DFT results

Task: estimate the r²SCAN result for RbK₅H₆ (C2/m, monoclinic).
Answer: field gradient Vzz (Rb) 0.25 ×10²¹ V/m², field gradient's asymmetry (Rb) 0.91, quadrupole coupling size (Rb) 0.809 MHz and highest NQR line (Rb) 0.458 MHz

Task: estimate the r²SCAN+rVV10 result for RbBrCl₆ (C2/m, monoclinic).
Answer: field gradient Vzz (Rb) 3.79 ×10²¹ V/m², field gradient's asymmetry (Rb) 0.94, quadrupole coupling size (Rb) 12.2 MHz, highest NQR line (Rb) 6.95 MHz, field gradient Vzz (Br) 103 ×10²¹ V/m² and field gradient's asymmetry (Br) 0.06

Task: estimate the r²SCAN result for TlCuHfSe3 (Cmcm).
Answer: field gradient Vzz (Tl) -4.08 ×10²¹ V/m², field gradient's asymmetry (Tl) 0.13, field gradient Vzz (Cu) 0.77 ×10²¹ V/m², field gradient's asymmetry (Cu) 0.44, quadrupole coupling size (Cu) 4.11 MHz and highest NQR line (Cu) 2.12 MHz

Task: estimate the r²SCAN+rVV10 result for Au2InAlTe4 (I-4).
Answer: field gradient Vzz (In) -1.41 ×10²¹ V/m², field gradient's asymmetry (In) 0.00, quadrupole coupling size (In) 26.4 MHz, highest NQR line (In) 4.40 MHz, field gradient Vzz (Al) 0.019 ×10²¹ V/m² and field gradient's asymmetry (Al) 0.00

Task: estimate the r²SCAN+rVV10 result for TlSrO₂Br (P2₁/m, monoclinic).
Answer: field gradient Vzz (Br) 12.1 ×10²¹ V/m², field gradient's asymmetry (Br) 0.08, quadrupole coupling size (Br) 90.3 MHz and highest NQR line (Br) 45.2 MHz

Q: What does r²SCAN+U give for Fe₂HfSnO₆ (P1, triclinic)?
A: The field gradient Vzz (Hf) is 6.87 ×10²¹ V/m², the field gradient's asymmetry (Hf) is 0.66, the quadrupole coupling size (Hf) is 560 MHz, the highest NQR line (Hf) is 114 MHz, the field gradient Vzz (Sn) is 3.43 ×10²¹ V/m² and the field gradient's asymmetry (Sn) is 0.76.

Q: What does r²SCAN give for CuNbF₆ (P3̄1c, trigonal)?
A: The field gradient Vzz (Cu) is -0.015 ×10²¹ V/m², the field gradient's asymmetry (Cu) is 0.00, the quadrupole coupling size (Cu) is 0.078 MHz, the highest NQR line (Cu) is 0.039 MHz, the field gradient Vzz (Nb) is -0.32 ×10²¹ V/m² and the field gradient's asymmetry (Nb) is 0.00.

Task: estimate the r²SCAN result for Na₂AgAlP₂ (Ibam, orthorhombic).
Answer: field gradient Vzz (Na) 0.48 ×10²¹ V/m², field gradient's asymmetry (Na) 0.64, quadrupole coupling size (Na) 1.21 MHz, highest NQR line (Na) 0.645 MHz, field gradient Vzz (Ag) 2.74 ×10²¹ V/m² and field gradient's asymmetry (Ag) 0.32